DFT results

DFT-PBEsol run on vanadium [#227] finished: conventional cell volume (24 atoms) = 322.5 Å³, volume per atom = 13.44 Å³
hybrid DFT (HSE06) run on strontium polonide [#225] finished: conventional cell volume (Z = 4) = 321.0 Å³
r2SCAN+rVV10 run on Ba2AuS [Pmmn] finished: conventional cell volume (8 atoms) = 274.2 Å³
r2SCAN+rVV10 run on Rb2AgAuBr6 [C2/m] finished: conventional cell volume (Z = 2) = 638.8 Å³, volume per atom = 31.94 Å³
DFT (r2SCAN) run on ordered Sn0.375Ge0.25Si0.375 [#156] finished: conventional cell volume (8 atoms) = 207.5 Å³
DFT (LDA) run on chromium(III) sulfide [#148] finished: conventional cell volume (hexagonal axes) = 453.1 Å³, number of formula units Z = 6
DFT-PBEsol run on Sr2FeSnO6 [P4/mmm] finished: conventional cell volume (Z = 1) = 122.7 Å³, volume per atom = 12.27 Å³
DFT (LDA) run on HfHgI6 [#148] finished: conventional cell volume (hexagonal axes, 24 atoms) = 821.4 Å³
DFT (r2SCAN) run on PtCu2Ni [#123] finished: conventional cell volume = 49.10 Å³, number of formula units Z = 1
SCAN run on Ga4P2AsSb [#25] finished: conventional cell volume = 181.9 Å³, number of formula units Z = 1
DFT-PBEsol run on cubic GeTe [Fm-3m] finished: conventional cell volume = 205.5 Å³, number of formula units Z = 4
DFT (r2SCAN) run on TlAg2Zr2 [#139] finished: conventional cell volume = 203.6 Å³, number of formula units Z = 2, volume per atom = 20.36 Å³